Calculated properties

* Ag2PbCdCl6 (space group R3): LDA conventional cell volume (hexagonal axes, Z = 3) 703.4 Å³, volume per atom 23.45 Å³
* CaLa₂Te₃ (space group P3̄m1, No. 164): r2SCAN+SOC volume of the conventional unit cell (Z = 1) 202.3 Å³, volume per atom 33.71 Å³